PdSe (P42/m), evaluated at temperature T = 600 K / DFT (r2SCAN) / median mean free path of heat-carrying phonons: 55 nm / median v_g (heat carriers): 2.0 km s⁻¹ / τ_median of heat-conducting phonons: 23 ps
InTa3Bi5 (P6/mmm), (10-10) biaxial strain, ε = -1% / rev-vdW-DF2 / average DOS within approximately ±0.2 eV of the Fermi level: 0.534 states/eV per atom
ordered Ta0.5Nb0.5Mo (Cmm2), (100) surface, thickness t = 9.5 Å / hybrid DFT (HSE06) / average DOS within approximately ±0.2 eV of the Fermi level: 0.763 states/eV per atom
ZnTi2O2(PO4)2 (Fdd2) / DFT (r2SCAN) / VB1–VB2 splitting: 0.00 eV
EuCuP (P63/mmc) / DFT (r2SCAN) / color coordinate L*: 69 / CIELAB a*: -3 / CIELAB yellow-blue coordinate b*: -3 / chroma C*: 4
K3Zr(SO4)F5·H2O (P21/c) / DFT (r2SCAN) / 3p orbital population per K atom (occupied states): 6.0 / centroid of the occupied K 3p PDOS (E_VBM = 0): -10.40 eV / 4d orbital population per Zr atom (occupied states): 1.6 / centroid of the occupied Zr 4d PDOS (E_VBM = 0): -3.51 eV / 1s orbital population per H atom (occupied states): 0.4 / centroid of the occupied H 1s PDOS (E_VBM = 0): -6.10 eV
SrRuO3 (R-3c), Te as a dilute alloying solute / DFT (r2SCAN) (remark: it replaces Ru) / ΔH_soln (at solute saturation): 1.46 eV / volume change of the host lattice: 5.8 Å³ per solute atom
IrVO5 (C2/c), (001) surface, ending in half a plane of Ir over O / DFT (r2SCAN) / perpendicular relaxation of the outermost iridium atoms away from the slab's central plane: -0.58 Å
stephanite (Ag5SbS4), tin-for-antimony substitution (Sn_Sb) / r2SCAN with HSE06 band edges (remark: further charges may be stable) / (+/-) charge transition level above the VBM: 0.10 eV / (+/-) charge transition level below the CBM: 1.46 eV
Fr2NaMoF6 (Fm-3m) / r2SCAN+U / 4d orbital population per Mo atom (occupied states): 3.9 / centroid of the occupied Mo 4d PDOS (E_VBM = 0): -2.29 eV / 2p orbital population per F atom (occupied states): 5.7 / centroid of the occupied F 2p PDOS (E_VBM = 0): -3.79 eV
RhSbTe (Pca21) / DFT (r2SCAN) / DOS effective mass m_d* of the conduction band: 1.3 mₑ / 300 K effective density of conduction-band states N_C: 3.8e+19 cm^-3 / energy separation to the next conduction band: 0.14 eV / effective hole mass: 0.32 mₑ / density-of-states mass m_d* for holes: 1.4 mₑ / valence-band effective DOS at 300 K: 4e+19 cm^-3
Na3AsS3 (P213), selenium-for-arsenic substitution (Se_As), in the growth limit that most favours this defect / r2SCAN with HSE06 band edges (remark: further charges may be stable) / formation energy (E_F = E_g/2): 0.76 eV